With DFT (LDA), we obtain for TaZrCN (Pmm2) a mean density of states in a window of roughly ±0.2 eV centred on EF of 0.242 states/eV per atom.
With DFT (r2SCAN), we obtain for orthorhombic Co3Si (Cmcm, orthorhombic) a mean density of states in a window of roughly ±0.2 eV centred on EF of 0.470 states/eV per atom, an electron spin polarization in an energy window around EF of -8.77 % and a max. atomic spin moment ms of 1.923 μ_B.
With hybrid DFT (HSE06), we obtain for cubic Hf3Sb (Pm-3n, cubic) a mean density of states in a window of roughly ±0.2 eV centred on EF of 0.956 states/eV per atom.
With HSEsol, we obtain for tetragonal Al2ZnPtSr (I4mm, tetragonal) a mean density of states in a window of roughly ±0.2 eV centred on EF of 0.447 states/eV per atom, a Hill-averaged shear modulus GH of 32.38 GPa, a Young's modulus (Voigt–Reuss–Hill average) of 84.76 GPa, a C11 of 104.4 GPa, a C12 of 46.12 GPa and a C13 of 63.14 GPa.
Calculations on rhombohedral Cu4Fe3 (R3, rhombohedral) (cell parameters taken from Fe3Ni4) with hybrid DFT (HSE06) yield a mean density of states in a window of roughly ±0.2 eV centred on EF of 0.280 states/eV per atom, an electron spin polarization in an energy window around EF of -26.03 % and a max. atomic spin moment ms of 3.118 μ_B.
With DFT (r2SCAN), we obtain for D019 InTi3 ((0001) in-plane biaxial strain of -0.5%) a mean density of states in a window of roughly ±0.2 eV centred on EF of 0.867 states/eV per atom, a strain energy of 0.941 meV/atom and an average in-plane stress (σxx + σyy)/2 (tensile > 0) of -1.216 GPa.
Calculations on Ru3Ir2Ni2 (R-3m) with hybrid DFT (HSE06) yield a mean density of states in a window of roughly ±0.2 eV centred on EF of 0.828 states/eV per atom.
Calculations on hexagonal Ru2Ta (P63/mmc, hexagonal) with WC yield a mean density of states in a window of roughly ±0.2 eV centred on EF of 0.947 states/eV per atom.
With rSCAN, we obtain for TiTaWGa (F-43m) (on the lattice of TiTaWAl) (remark: doubtful: the average over energy may be far from the value at the Fermi level itself, and can even change the other way) a mean density of states in a window of roughly ±0.2 eV centred on EF of 0.373 states/eV per atom.
Calculations on AgIn4 (R-3m) with TASK yield a mean density of states in a window of roughly ±0.2 eV centred on EF of 0.404 states/eV per atom.
Calculations on the tetragonal ordered Ta0.5Nb0.5Se4 (1 0 0) surface (P422, tetragonal) (film thickness 11.8 Å) with DFT-PBEsol yield a mean density of states in a window of roughly ±0.2 eV centred on EF of 0.424 states/eV per atom.
Calculations on monoclinic SnAu3Ag (C2/c, monoclinic) with DFT-PBEsol yield a mean density of states in a window of roughly ±0.2 eV centred on EF of 0.277 states/eV per atom, a Hill-averaged shear modulus GH of 22.05 GPa, a Young's modulus (Voigt–Reuss–Hill average) of 62.54 GPa, a VRH Poisson's ratio of 0.418, a longitudinal sound velocity vl (polycrystalline) of 3.230 km/s and a vt (polycrystal) of 1.211 km/s.
Calculations on hexagonal GaOs6Mn (P-6m2, hexagonal) (cell parameters taken from MnNi6Ga) with hybrid DFT (HSE06) yield a mean density of states in a window of roughly ±0.2 eV centred on EF of 0.688 states/eV per atom.
Calculations on rhombohedral Ga2S2Se (R-3m, rhombohedral) (cell parameters taken from Sc2S2Se) with rev-vdW-DF2 yield a mean density of states in a window of roughly ±0.2 eV centred on EF of 0.272 states/eV per atom.
Calculations on AmO2 (I41/amd) with WC (remark: doubtful) yield a mean density of states in a window of roughly ±0.2 eV centred on EF of 0.773 states/eV per atom and an electron spin polarization in an energy window around EF of 100 %.
Calculations on Y2NiPdSn (Imm2) with LDA (VWN) yield a mean density of states in a window of roughly ±0.2 eV centred on EF of 0.637 states/eV per atom.
With MGGAC, we obtain for tetragonal Zn2Rh4TiMg (P4/mmm, tetragonal) a mean density of states in a window of roughly ±0.2 eV centred on EF of 0.350 states/eV per atom.
Calculations on tetragonal Ga3AsN2 (I-4m2, tetragonal) with LAK yield a mean density of states in a window of roughly ±0.2 eV centred on EF of 0.061 states/eV per atom.
With DFT (LDA), we obtain for hexagonal GaTiB (P-6m2, hexagonal) ((0001) in-plane biaxial strain of +0.5%) a mean density of states in a window of roughly ±0.2 eV centred on EF of 0.167 states/eV per atom, an average band velocity magnitude at EF of 3.150 10⁵ m/s, a strain energy of 0.882 meV/atom and an average in-plane stress (σxx + σyy)/2 (tensile > 0) of 2.294 GPa.
With PBEsol+SOC, we obtain for tetragonal Ni4CuCo3 (P4/mmm, tetragonal) a mean density of states in a window of roughly ±0.2 eV centred on EF of 0.997 states/eV per atom, a max. atomic spin moment ms of 1.663 μ_B and a maximum absolute site-resolved orbital moment m_orb of 0.079 μ_B.
With HSE03, we obtain for the hexagonal Pt5Fe (10-10) surface (P-62m, hexagonal) (film thickness 12.4 Å) a mean density of states in a window of roughly ±0.2 eV centred on EF of 0.569 states/eV per atom, an electron spin polarization in an energy window around EF of -46.62 % and a max. atomic spin moment ms of 3.811 μ_B.
Calculations on orthorhombic CoIr2Ta (Amm2, orthorhombic) with DFT-PBEsol yield a mean density of states in a window of roughly ±0.2 eV centred on EF of 0.571 states/eV per atom, a Hill-averaged shear modulus GH of 174.9 GPa, a Young's modulus (Voigt–Reuss–Hill average) of 445.0 GPa, a VRH Poisson's ratio of 0.272, a longitudinal sound velocity vl (polycrystalline) of 5.452 km/s and a vt (polycrystal) of 3.050 km/s.
Calculations on hexagonal PtRu2 (P-62m, hexagonal) with DFT (r2SCAN) yield a mean density of states in a window of roughly ±0.2 eV centred on EF of 1.173 states/eV per atom, a Drude plasma energy ħω_p averaged over directions of 5.657 eV, an unscreened plasma frequency along c of 5.939 eV, a direction-averaged ρλ of 6.126 10⁻¹⁶ Ω m², a ρλ perpendicular to the c-axis of 7.135 10⁻¹⁶ Ω m² and a ρλ product along [001] of 4.776 10⁻¹⁶ Ω m².
With TM, we obtain for orthorhombic Pb3Sn2Si3 (Cmm2, orthorhombic) ((001) in-plane biaxial strain of -1%) a mean density of states in a window of roughly ±0.2 eV centred on EF of 0.181 states/eV per atom.
Calculations on CoPdAs (F-43m) with LDA (VWN) yield a mean density of states in a window of roughly ±0.2 eV centred on EF of 0.841 states/eV per atom and an average band velocity magnitude at EF of 3.038 10⁵ m/s.
Calculations on the (10-10) surface of Ca6PdBi2 (P-62m) (7.2 Å film) with DFT (r2SCAN) yield a mean density of states in a window of roughly ±0.2 eV centred on EF of 0.507 states/eV per atom.
Calculations on tetragonal ordered In0.75Ga0.25As0.75P0.25 (P4/mmm, tetragonal) ((001) in-plane biaxial strain of -2.4%) with mTASK yield a mean density of states in a window of roughly ±0.2 eV centred on EF of 0.441 states/eV per atom.
With DFT (LDA), we obtain for cubic InHgBa2 (Fm-3m, cubic) a mean density of states in a window of roughly ±0.2 eV centred on EF of 0.689 states/eV per atom and an average band velocity magnitude at EF of 5.279 10⁵ m/s.
With DFT (r2SCAN), we obtain for AlNb3 (Immm) a mean density of states in a window of roughly ±0.2 eV centred on EF of 0.911 states/eV per atom and an average band velocity magnitude at EF of 3.478 10⁵ m/s.
Calculations on cubic Ga3Y (Pm-3m, cubic) with TM yield a mean density of states in a window of roughly ±0.2 eV centred on EF of 0.412 states/eV per atom and an average band velocity magnitude at EF of 7.316 10⁵ m/s.
With rVV10, we obtain for trigonal PtZrHfTe6 (P3m1, trigonal) a mean density of states in a window of roughly ±0.2 eV centred on EF of 0.304 states/eV per atom, a Hill-averaged shear modulus GH of 21.17 GPa, a Young's modulus (Voigt–Reuss–Hill average) of 52.96 GPa, a C11 of 88.51 GPa, a C12 of 24.85 GPa and a C13 of 18.45 GPa.
Calculations on tetragonal PbV2BaO6 (P4/mmm, tetragonal) with DFT-PBEsol yield a mean density of states in a window of roughly ±0.2 eV centred on EF of 0.344 states/eV per atom, an electron spin polarization in an energy window around EF of 12.74 % and a max. atomic spin moment ms of 0.346 μ_B.